Calculated properties

compound, space group, system, functional, result, measured
Mn5Ir2PtN, P4/mmm, -, r²SCAN, density 12.35 g cm⁻³; cohesive energy of the solid 5.04 eV atom⁻¹; DOS at the Fermi level 0.545 per eV per atom, -
Si2P4O3F2, C2, -, r2SCAN+rVV10, density 2.18 g cm⁻³; energy above the convex hull of competing phases 41 meV/atom; cohesive energy of the solid 5.09 eV atom⁻¹, -
In3AsSe3, R3m, -, r2SCAN+rVV10, density 5.46 g cm⁻³; cohesive energy of the solid 3.31 eV atom⁻¹, -
Li5Pt2, Ibam, -, r2SCAN+rVV10, density 6.97 g cm⁻³; energy above the convex hull of competing phases 122 meV/atom; cohesive energy of the solid 3.23 eV atom⁻¹; DOS at the Fermi level 0.30 per eV per atom, -
PdVF6, P2/m, -, r2SCAN+U, density 3.73 g cm⁻³; energy above the convex hull of competing phases 82 meV/atom, -
PbH2, P42/mnm, -, GGA-PBEsol, density 7.527 g cm⁻³; mean NN distance 2.209 Å; lattice parameter along the a axis 4.945 Å; unit-cell parameter c 3.774 Å; average distance from the Pb site to its 6 nearest neighbors 2.259 Å, -
PuNi3-type YNi3, -, -, r²SCAN, density 7.79 g cm⁻³; energy above the convex hull of competing phases -3 meV/atom; cohesive energy of the solid 4.87 eV atom⁻¹; DOS at the Fermi level 0.72 per eV per atom, -
YAu9, P4/m, -, r²SCAN, density 16.76 g cm⁻³; energy above the convex hull of competing phases 26 meV/atom; cohesive energy of the solid 3.78 eV atom⁻¹; DOS at the Fermi level 0.30 per eV per atom, -
NaCrTi2O6, Cmmm, -, r2SCAN+U, density 4.02 g cm⁻³; energy above the convex hull of competing phases 195 meV/atom, -
Hf5BeTe2, I4/mcm, no spin, r2SCAN+rVV10, density 12.19 g cm⁻³; cohesive energy of the solid 5.74 eV atom⁻¹; DOS at the Fermi level 0.466 per eV per atom, -
ThCBr, C2/m, -, r2SCAN+rVV10, density 7.66 g cm⁻³; energy above the convex hull of competing phases -86 meV/atom; cohesive energy of the solid 6.44 eV atom⁻¹; DOS at the Fermi level 0.38 per eV per atom, -
TmMg3, R-3m, -, GGA-PBE, density 4.06 g cm⁻³; energy above the convex hull of competing phases 12 meV/atom; DOS at the Fermi level 1.00 per eV per atom, -
TiO2, C2/m, -, r²SCAN, density 3.53 g cm⁻³; energy above the convex hull of competing phases 31 meV/atom; cohesive energy of the solid 6.75 eV atom⁻¹, "TiO2 (rutile, P42/mnm): cohesive energy = 6.6 eV per atom; TiO2 (tetragonal 4/mmm): density = 4250 kg/m³ (single crystal)"
KPtTl, Pnma, -, r²SCAN, density 9.29 g cm⁻³; energy above the convex hull of competing phases 9 meV/atom; DOS at the Fermi level 0.29 per eV per atom, -
V2CN, P4/mmm, non-spin-polarized, r²SCAN, density 6.07 g cm⁻³; cohesive energy of the solid 6.28 eV atom⁻¹; DOS at the Fermi level 0.64 per eV per atom, -
Na2PbCl6, P312, -, r2SCAN+rVV10, density 3.27 g cm⁻³; energy above the convex hull of competing phases 37 meV/atom; cohesive energy of the solid 2.92 eV atom⁻¹, -
CaF2, Fm-3m, -, r²SCAN, density 3.22 g cm⁻³; energy above the convex hull of competing phases -1359 meV/atom; cohesive energy of the solid 5.53 eV atom⁻¹, "density = 3.18 g/cm³ (cubic, 293 K), cohesive energy = 1548 kJ/mol (298 K, enthalpy of atomization at 25 C)"
CsLuO2, P4/nmm, -, GGA-PBE, density 6.50 g cm⁻³; energy above the convex hull of competing phases 8 meV/atom; cohesive energy of the solid 5.37 eV atom⁻¹, CsLuO2 (phase not stated): density = 7.8 g/cm³
CoAsS, P213, -, GGA-PBEsol, density 6.629 g cm⁻³; mean NN distance 2.266 Å; lattice parameter along the a axis 5.498 Å; average distance from the Co site to its 6 nearest neighbors 2.287 Å, "density = 6330 kg/m³ (cobaltite), a = 5.61 Å (cobaltite)"
MgMn2Ir4Zn, P4/mmm, -, r²SCAN, density 14.52 g cm⁻³; cohesive energy of the solid 5.13 eV atom⁻¹; DOS at the Fermi level 0.48 per eV per atom, -
LiGdCl4, I41/a, -, r²SCAN, density 3.68 g cm⁻³; energy above the convex hull of competing phases 1 meV/atom; cohesive energy of the solid 4.22 eV atom⁻¹, -
V2MoB4, Immm, -, r²SCAN, density 6.47 g cm⁻³; energy above the convex hull of competing phases 51 meV/atom; cohesive energy of the solid 6.38 eV atom⁻¹; DOS at the Fermi level 0.37 per eV per atom, -
LiTiRuSb, F-43m, -, r²SCAN, density 7.59 g cm⁻³; cohesive energy of the solid 4.40 eV atom⁻¹, -
LuIrSi, Pnma, -, r²SCAN, density 12.87 g cm⁻³; energy above the convex hull of competing phases -86 meV/atom; cohesive energy of the solid 6.56 eV atom⁻¹; DOS at the Fermi level 0.28 per eV per atom, -
Cs4Tc2TeCl10, I4/mmm, -, r2SCAN+rVV10, density 3.66 g cm⁻³; cohesive energy of the solid 3.50 eV atom⁻¹, -
NaCuZrSe3, Pnma, -, r²SCAN, density 5.09 g cm⁻³; cohesive energy of the solid 4.29 eV atom⁻¹, -
La2GeI2, P-3m1, -, GGA-PBE, density 4.85 g cm⁻³; energy above the convex hull of competing phases -21 meV/atom; cohesive energy of the solid 4.27 eV atom⁻¹, -
Cs2CdSnO4, I-4, -, r²SCAN, density 5.50 g cm⁻³; energy above the convex hull of competing phases 49 meV/atom; cohesive energy of the solid 3.71 eV atom⁻¹, -
ScCCl, C2/m, -, r2SCAN+rVV10, density 3.05 g cm⁻³; energy above the convex hull of competing phases 124 meV/atom; cohesive energy of the solid 5.85 eV atom⁻¹; DOS at the Fermi level 0.25 per eV per atom, -
SrPb2(PF6)F5, P1, -, DFT-LDA, density 5.77 g cm⁻³, -
LiCu2Al, Fm-3m, -, GGA-PBEsol, density 5.426 g cm⁻³; mean NN distance 2.520 Å; lattice parameter along the a axis 5.820 Å; average distance from the Al site to its 8 nearest neighbors 2.520 Å, -
Ca2YPbH4, P4/mmm, -, r²SCAN, density 4.81 g cm⁻³; cohesive energy of the solid 3.29 eV atom⁻¹; DOS at the Fermi level 0.20 per eV per atom, -